DFT results

Task: estimate the MACE-MPA-0 (machine-learned potential) result for TiVS2 (P312).
Answer: conventional cell volume (Z = 3) 168.5 Å³ and volume per atom 14.04 Å³